Simulation summary

LiPrTe in P4/nmm, tetragonal
functional: DFT (r2SCAN)
cell volume V: 153.7 Å³
number of atoms in the cell: 6

Er in P63/mmc
functional: optB86b-vdW
unit cell volume: 59.28 Å³
number of atoms in the cell: 2
volume per atom: 29.64 Å³

Sc4LiMg in P-1, triclinic
functional: DFT (PBEsol)
unit-cell volume (12 atoms): 269.5 Å³

D019 Ni3In
functional: HSEsol
remark: doubtful
unit-cell volume (8 atoms): 100.9 Å³

magnesium sulfide in Cm, monoclinic
functional: PET-OMAD-S+D3(BJ) (machine-learned potential)
cell volume: 262.5 Å³
number of atoms in the cell: 12

Ta2Ni12Si7 in P-3, trigonal
functional: DFT (PBEsol)
cell volume (21 atoms): 246.9 Å³

Au8AgPb2 in C2/m, monoclinic
functional: PET-OMAD-S (machine-learned potential)
cell volume V: 430.7 Å³
number of formula units Z: 2

SrYGaTe4 in P4122
functional: DFT (r2SCAN)
cell volume V: 993.7 Å³
number of formula units Z: 4
volume per atom: 35.49 Å³